| formula | symmetry | functional | result |
|---|---|---|---|
| In4Au2Pd3 | C2/m, #12 | DFT-r2SCAN | states at Fermi level with spin-orbit coupling 0.28 per eV per atom |
| SnPdSrGe2 | I4mm, #107 | DFT-r2SCAN | states at Fermi level with spin-orbit coupling 0.34 per eV per atom |
| AlPt5Sb | P4/mmm, #123 | DFT-r2SCAN | states at Fermi level with spin-orbit coupling 0.18 per eV per atom |
| BaAu11Zn | C2/m | DFT-r2SCAN | states at Fermi level with spin-orbit coupling 0.30 per eV per atom |
| BiSr3O6 | R-3, #148 | DFT-r2SCAN | states at Fermi level with spin-orbit coupling 0.70 per eV per atom |
| NiHfGe | Pnma, #62 | DFT-r2SCAN | states at Fermi level with spin-orbit coupling 0.13 per eV per atom |
| TiMnCoPt | Pmmm | DFT-r2SCAN | states at Fermi level with spin-orbit coupling 0.50 per eV per atom; cohesive energy with spin-orbit coupling 4.99 eV/atom |
| Zr3Pt4 | R-3 | DFT-r2SCAN | states at Fermi level with spin-orbit coupling 0.53 per eV per atom; cohesive energy with spin-orbit coupling 6.47 eV/atom |
| TiZrSbP | P-3m1, #164 | DFT-r2SCAN | states at Fermi level with spin-orbit coupling 0.30 per eV per atom |
| RhNiSb6 | C2/m, #12 | r2SCAN+rVV10 | states at Fermi level with spin-orbit coupling 0.37 per eV per atom |
| Sc3SnTe2 | C2/m | r2SCAN+rVV10 | states at Fermi level with spin-orbit coupling 0.38 per eV per atom |
| Sr2AuSi2 | C2/m | DFT-r2SCAN | states at Fermi level with spin-orbit coupling 0.42 per eV per atom |
| Ni2NdSb2 | P4/nmm, #129 | DFT-r2SCAN | states at Fermi level with spin-orbit coupling 0.41 per eV per atom |
| AuPdNi2Sc4 | R-3m, #166 | DFT-r2SCAN | states at Fermi level with spin-orbit coupling 0.61 per eV per atom |
| SrPtZn4 | P-6m2 | DFT-r2SCAN | states at Fermi level with spin-orbit coupling 0.51 per eV per atom |
| NbTe5 | Cmcm, #63 | r2SCAN+rVV10 | states at Fermi level with spin-orbit coupling 0.42 per eV per atom |